Compound	Space group	Method	Result
Tm11S14 (thulium sulfide)	P-1	DFT (r2SCAN)	volume of the unit cell (25 atoms) 555.0 Å³
tetragonal Fe2As	P4/nmm	PET-OMat-S (machine-learned potential)	cell volume V 80.17 Å³; number of atoms in the cell 6
CaPb3 intermetallic	Pm-3m	DFT (r2SCAN)	conventional cell volume 118.6 Å³; number of formula units Z 1
RhPt2 intermetallic	Pnma	DFT (r2SCAN)	unit-cell volume (12 atoms) 178.4 Å³; volume per atom 14.87 Å³
MnCo2GaC (manganese cobalt gallium carbide)	P4/mmm	DFT (r2SCAN)	unit cell volume 55.40 Å³; number of atoms in the cell 5
Sn2P2Se6	P21/c	r2SCANh	unit cell volume 541.0 Å³; number of atoms in the cell 20; volume per atom 27.05 Å³
omega-phase Ti	-	OFR2	volume of the unit cell (3 atoms) 50.22 Å³
Li2BaSnO4	I-42m	DFT (PBEsol)	volume of the conventional unit cell (16 atoms) 220.6 Å³; volume per atom 13.79 Å³
TaNbC2 (tantalum niobium carbide)	R-3m	DFT (PBE)	unit cell volume (hexagonal axes, 12 atoms) 135.0 Å³
HfNbSe2Te2	P-3m1	SCAN+rVV10	conventional cell volume (6 atoms) 155.3 Å³
HfZrN2 (hafnium zirconium nitride)	P4/mmm	DFT (PBEsol)	unit-cell volume (4 atoms) 46.26 Å³; volume per atom 11.56 Å³
Hg3 Mg1 Se3 Te1	Amm2	PET-OMat-S (machine-learned potential)	unit-cell volume 501.6 Å³; number of formula units Z 2; volume per atom 31.35 Å³